First-principles data

Q: What does r2SCAN+rVV10 give for LaMg2Sb2 in Cmcm?
A: The energy above the ground-state hull is 114 meV/atom, the energy of cohesion is 3.43 eV per atom, the density of states at the Fermi energy is 0.29 per eV per atom, the bare electronic specific heat coefficient γ is 3.40 mJ/(mol K²), the mass per unit volume is 5.36 g/cm3 and the formation energy with SOC is -0.743 eV per atom.

Task: estimate the r2SCAN result for La3NiPt in C2/m.
Answer: energy above the ground-state hull 57 meV/atom, energy of cohesion 5.02 eV per atom, density of states at the Fermi energy 0.91 per eV per atom, bare electronic specific heat coefficient γ 10.70 mJ/(mol K²), mass per unit volume 8.09 g/cm3 and formation energy with SOC -0.588 eV per atom

Q: What does r2SCAN give for Au3Ba4Sr in Cc?
A: The energy above the ground-state hull is 16 meV/atom, the energy of cohesion is 3.14 eV per atom, the density of states at the Fermi energy is 0.65 per eV per atom, the bare electronic specific heat coefficient γ is 12.24 mJ/(mol K²), the mass per unit volume is 5.70 g/cm3 and the formation energy with SOC is -0.612 eV per atom.

Q: What does r2SCAN+rVV10 give for In2NaPaTe4 in P2/m?
A: The energy above the ground-state hull is 90 meV/atom, the energy of cohesion is 3.62 eV per atom, the density of states at the Fermi energy is 0.43 per eV per atom, the bare electronic specific heat coefficient γ is 8.16 mJ/(mol K²), the mass per unit volume is 6.34 g/cm3 and the formation energy with SOC is -0.708 eV per atom.

Q: What does r2SCAN give for Ce2CuS4 in P21/m?
A: The energy above the ground-state hull is 34 meV/atom, the energy of cohesion is 5.18 eV per atom, the density of states at the Fermi energy is 0.49 per eV per atom, the bare electronic specific heat coefficient γ is 8.05 mJ/(mol K²) and the mass per unit volume is 5.25 g/cm3.

Q: What does r2SCAN give for PtZr3 in Cmcm?
A: The energy above the ground-state hull is 21 meV/atom, the energy of cohesion is 6.30 eV per atom, the density of states at the Fermi energy is 0.99 per eV per atom, the bare electronic specific heat coefficient γ is 9.32 mJ/(mol K²), the mass per unit volume is 9.12 g/cm3 and the formation energy with SOC is -0.609 eV per atom.

Q: What does r2SCAN+U give for BaFeIrO6 in P312?
A: The energy above the ground-state hull is 63 meV/atom, the density of states at the Fermi energy is 0.14 per eV per atom, the bare electronic specific heat coefficient γ is 2.88 mJ/(mol K²), the mass per unit volume is 5.95 g/cm3 and the formation energy with SOC is -1.583 eV per atom.

Task: estimate the r2SCAN result for Y5Ru4Ga in P4/mmm.
Answer: energy above the ground-state hull 38 meV/atom, energy of cohesion 5.25 eV per atom, density of states at the Fermi energy 0.57 per eV per atom, bare electronic specific heat coefficient γ 13.3 mJ/(mol K²) and mass per unit volume 7.54 g/cm3

Q: What does r2SCAN give for SrNi2 in C2/m?
A: The energy above the ground-state hull is 105 meV/atom, the energy of cohesion is 3.64 eV per atom, the density of states at the Fermi energy is 0.68 per eV per atom, the bare electronic specific heat coefficient γ is 4.80 mJ/(mol K²) and the mass per unit volume is 5.88 g/cm3.

Q: What does r2SCAN give for CaCo2In3 in Cmcm?
A: The energy above the ground-state hull is 210 meV/atom, the energy of cohesion is 3.21 eV per atom, the density of states at the Fermi energy is 0.39 per eV per atom, the bare electronic specific heat coefficient γ is 5.46 mJ/(mol K²) and the mass per unit volume is 6.90 g/cm3.

Q: What does r2SCAN give for NiSiTa4 in I422?
A: The energy above the ground-state hull is 0.0 meV/atom, the energy of cohesion is 7.35 eV per atom, the density of states at the Fermi energy is 0.46 per eV per atom, the bare electronic specific heat coefficient γ is 6.48 mJ/(mol K²), the mass per unit volume is 14.22 g/cm3 and the formation energy with SOC is -0.503 eV per atom.

Q: What does r2SCAN give for Rh12Si6Sr in R-3m?
A: The energy above the ground-state hull is 15 meV/atom, the energy of cohesion is 5.77 eV per atom, the density of states at the Fermi energy is 0.50 per eV per atom, the bare electronic specific heat coefficient γ is 22.2 mJ/(mol K²) and the mass per unit volume is 8.57 g/cm3.

Task: estimate the r2SCAN result for Al4Co3Y3 in Pnma.
Answer: energy above the ground-state hull 37 meV/atom, energy of cohesion 4.49 eV per atom, density of states at the Fermi energy 0.67 per eV per atom, bare electronic specific heat coefficient γ 15.8 mJ/(mol K²) and mass per unit volume 5.10 g/cm3

Task: estimate the r2SCAN result for YTi4Co5 in P4/mmm.
Answer: energy above the ground-state hull 32 meV/atom, energy of cohesion 4.97 eV per atom, density of states at the Fermi energy 0.51 per eV per atom, bare electronic specific heat coefficient γ 12.0 mJ/(mol K²) and mass per unit volume 6.64 g/cm3

Q: What does r2SCAN give for Sc4InGaC2 in P-6m2?
A: The energy above the ground-state hull is 52 meV/atom, the energy of cohesion is 5.23 eV per atom, the density of states at the Fermi energy is 0.37 per eV per atom, the bare electronic specific heat coefficient γ is 6.96 mJ/(mol K²) and the mass per unit volume is 4.51 g/cm3.

Task: estimate the r2SCAN result for CuS4Zr2 in Fd-3m.
Answer: energy above the ground-state hull 0.0 meV/atom, energy of cohesion 5.42 eV per atom, density of states at the Fermi energy 0.40 per eV per atom, bare electronic specific heat coefficient γ 6.51 mJ/(mol K²) and mass per unit volume 4.41 g/cm3

Task: estimate the r2SCAN result for CGa2Mo2 in P63/mmc.
Answer: energy above the ground-state hull 22 meV/atom, energy of cohesion 5.06 eV per atom, density of states at the Fermi energy 0.35 per eV per atom, bare electronic specific heat coefficient γ 4.15 mJ/(mol K²) and mass per unit volume 7.89 g/cm3

Task: estimate the r2SCAN+U result for O8SnTaV2 in Cmmm.
Answer: energy above the ground-state hull 49 meV/atom, density of states at the Fermi energy 0.13 per eV per atom, bare electronic specific heat coefficient γ 3.7 mJ/(mol K²), mass per unit volume 6.66 g/cm3 and formation energy with SOC -2.535 eV per atom

Task: estimate the r2SCAN+rVV10 result for AuBiCa in P63mc.
Answer: energy above the ground-state hull 38 meV/atom, energy of cohesion 3.61 eV per atom, density of states at the Fermi energy 0.05 per eV per atom, bare electronic specific heat coefficient γ 0.33 mJ/(mol K²), mass per unit volume 9.62 g/cm3 and formation energy with SOC -0.737 eV per atom

Task: estimate the r2SCAN+rVV10 result for Cu2KSb2Y in P-3m1.
Answer: energy above the ground-state hull 3 meV/atom, energy of cohesion 3.84 eV per atom, density of states at the Fermi energy 0.19 per eV per atom, bare electronic specific heat coefficient γ 2.64 mJ/(mol K²), mass per unit volume 5.49 g/cm3 and formation energy with SOC -0.653 eV per atom

Task: estimate the r2SCAN result for ZrVGa in Pnma.
Answer: energy above the ground-state hull 28 meV/atom, energy of cohesion 4.86 eV per atom, density of states at the Fermi energy 0.49 per eV per atom, bare electronic specific heat coefficient γ 3.45 mJ/(mol K²) and mass per unit volume 6.66 g/cm3

Task: estimate the r2SCAN result for FSU in P4/nmm.
Answer: energy above the ground-state hull 0.0 meV/atom, energy of cohesion 5.99 eV per atom, density of states at the Fermi energy 0.23 per eV per atom, bare electronic specific heat coefficient γ 1.65 mJ/(mol K²) and mass per unit volume 8.83 g/cm3

Q: What does r2SCAN give for HfSi2 in P6222?
A: The energy above the ground-state hull is 112 meV/atom, the energy of cohesion is 5.69 eV per atom, the density of states at the Fermi energy is 0.33 per eV per atom, the bare electronic specific heat coefficient γ is 2.34 mJ/(mol K²), the mass per unit volume is 8.11 g/cm3 and the formation energy with SOC is -0.461 eV per atom.
Experimentally, HfSi2 (Cmcm) has a density of 7.98 g/cm³ (theoretical density).

Task: estimate the r2SCAN result for Zr6RhP2 in P-62m.
Answer: energy above the ground-state hull 71 meV/atom, energy of cohesion 6.09 eV per atom, density of states at the Fermi energy 0.93 per eV per atom, bare electronic specific heat coefficient γ 19.71 mJ/(mol K²) and mass per unit volume 6.86 g/cm3